Simulation summary

Task: estimate the r²SCAN+rVV10 result for SrGa2Te4 [I422].
Answer: unit cell volume 456.4 Å³, number of formula units Z 2 and volume per atom 32.60 Å³